Compound; Symmetry; Theory; Result
CaLaAg2; No. 225; r²SCAN; "E_hull 0.0 meV/atom; cohesion energy 3.24 eV per atom; total DOS at the Fermi energy 0.79 per eV per atom; bare Sommerfeld coefficient 7.44 mJ/(mol K²); crystallographic density Dx 6.22 g cm⁻³"
La3RuBi; No. 194; r2SCAN+rVV10; "E_hull 59 meV/atom; cohesion energy 5.06 eV per atom; total DOS at the Fermi energy 0.85 per eV per atom; bare Sommerfeld coefficient 10.00 mJ/(mol K²); crystallographic density Dx 8.09 g cm⁻³; formation energy E_f calculated with spin–orbit coupling (SOC) -0.660 eV per atom"
Ni13Ga5; No. 12; r²SCAN; "E_hull 29 meV/atom; cohesion energy 4.42 eV per atom; total DOS at the Fermi energy 0.65 per eV per atom; bare Sommerfeld coefficient 27.7 mJ/(mol K²); crystallographic density Dx 9.17 g cm⁻³"
Sc4TaIr5; No. 123; r²SCAN; "E_hull 69 meV/atom; cohesion energy 6.93 eV per atom; total DOS at the Fermi energy 0.50 per eV per atom; bare Sommerfeld coefficient 11.9 mJ/(mol K²); crystallographic density Dx 13.23 g cm⁻³; formation energy E_f calculated with spin–orbit coupling (SOC) -0.946 eV per atom"